cubic Al2RhCo (space group Fm-3m)
functional: DFT-r2SCAN
computed bandgap: 0.00 eV